## Ba2Y(CO3)2F3 (Pbcn)
DFT-r2SCAN results
isochoric specific heat at 298 K: 0.464 J/(g K)